First-principles data

compound; space group; method; result
rhombohedral Co4Ni3 intermetallic; R-3m; r2SCAN+rVV10; "width of the hyperbolic range of photon energy 0.00 eV; chroma C* 3; lightness L* 84; redness a* 3; yellowness b* 1; least plasma energy over polarisations 6.28 eV"
Mn2Fe3Al4; P-3m1; r2SCAN; "width of the hyperbolic range of photon energy 0.00 eV; chroma C* 7; lightness L* 71; redness a* 6; yellowness b* -3; least plasma energy over polarisations 5.29 eV"
A15 PtMo3; Pm-3n; r2SCAN; "width of the hyperbolic range of photon energy 0.00 eV; chroma C* 2; lightness L* 87; redness a* -1; yellowness b* 2; least plasma energy over polarisations 4.78 eV"
monoclinic tantalum selenide TaSe3; P2_1/m; r2SCAN; "width of the hyperbolic range of photon energy 0.07 eV; chroma C* 2; lightness L* 71; redness a* -2; yellowness b* 1; share of sunlight that a flat surface absorbs 59 %"
monoclinic Nb6GeC3; P2_1/m; r2SCAN; "width of the hyperbolic range of photon energy 0.00 eV; chroma C* 4; lightness L* 78; redness a* -1; yellowness b* 4; least plasma energy over polarisations 2.10 eV"